DFT results

DFT (r2SCAN) gives LiMgIn2 in Pmm2 a total spin moment per formula unit of 0.00 μB. DFT (r2SCAN) predicts that CsCl-type PdCu has a total spin moment of 0.00 μB per formula unit. DFT (r2SCAN) predicts that VMo3O6 in Pc has a magnetic moment of 0.00 μB/formula unit. r2SCAN+U predicts that CaNi2(PO4)2 in R-3 has a total magnetic moment of 0.00 μB/formula unit. DFT (r2SCAN) gives Lu4Hf2C4O in P-3m1 a total spin moment per formula unit of 0.00 μB. DFT (PBEsol) gives Co3Pt2PdNi2 in Pmmm (remark: another spin order may be lower) a magnetic moment of 8.10 μB per formula unit. DFT (r2SCAN) gives ThMnSi3 in I4mm a total spin moment of 1.08 μB per formula unit. r2SCANh gives CuTa3O8 in Ibam a magnetic moment per formula unit of 0.00 μB. DFT (r2SCAN) predicts that CsCd3ScS5 in R3m has a net magnetic moment of 0.00 μB/formula unit. r2SCAN+rVV10 predicts that MnIr3 in P2/m has a M_tot per f.u. of 0.00 μ_B. r2SCAN+rVV10 gives AgSbTe3 in R-3m a M_tot per f.u. of 0.00 μ_B. DFT (r2SCAN) gives K5Li2EuF10 in Pnma a magnetic moment of 6.00 μB per formula unit. DFT (r2SCAN) gives LuNiO3 in Cmc21 a M_tot per f.u. of 0.00 μ_B. DFT (r2SCAN) gives AcInGe in I41md a magnetic moment of 0.00 μB per formula unit. r2SCAN+rVV10 predicts that Li2Ge4Te5 in P-3m1 has a total spin moment per formula unit of 0.00 μB. r2SCAN+rVV10 gives CdGa2Se2S2 in C2 a total spin moment of 0.00 μB/formula unit. DFT (r2SCAN) predicts that Zr3Mo2N6 in P-6m2 has a magnetic moment per formula unit of 0.00 μB. r2SCAN+rVV10 predicts that AgCuHgI2Br2 in C2 has a magnetic moment of 0.00 μB/formula unit. hybrid DFT (HSE06) predicts that BaMg3Ga2Ge2O10Cl2 in C2 has a net moment of 0.00 μB/formula unit. r2SCAN+U gives K2TiF6 (potassium fluorotitanate) in P-3m1 a magnetic moment of 0.00 μB per formula unit. DFT (r2SCAN) predicts that Li6Si2O7 (lithium pyrosilicate) in P-421m has a magnetic moment of 0.00 μB/formula unit. DFT (r2SCAN) gives BaCo6As4 in I4/mmm a magnetic moment of 0.00 μB/formula unit. DFT (PBE) gives AgRuF8 in P4/nmm a total spin moment per formula unit of 2.17 μB. DFT (r2SCAN) predicts that Lu2PtSi in Amm2 has a total magnetic moment of 0.00 μB/formula unit. BEEF-vdW predicts that Zr2ScIr6Co3 in C2/m (remark: another spin order may be lower) has a total spin moment of 1.10 μB per formula unit. r2SCAN+U gives ZnPtCrO3 in R-3m (remark: the magnetic order is undecided) a total spin moment of 2.96 μB per formula unit. r2SCAN+rVV10 predicts that AgAuIn2Te4 in I-42m has a total spin moment of 0.00 μB per formula unit. DFT (r2SCAN) predicts that Fe3CoNi2 in C2/m (remark: another spin order may be lower) has a M_tot of 11.50 μB per formula unit. DFT (r2SCAN) predicts that Sr2MnAlAsO3 in P4/nmm has a magnetic moment of 0.00 μB/formula unit. r2SCAN+rVV10 gives NbBO4 in I41/amd a total magnetic moment of 0.00 μB per formula unit. DFT (r2SCAN) predicts that NiP2O6 in C2/c has a magnetic moment of 0.00 μB/formula unit. DFT (r2SCAN) predicts that LiPO2F2 in C2/m has a magnetic moment of 0.00 μB/formula unit.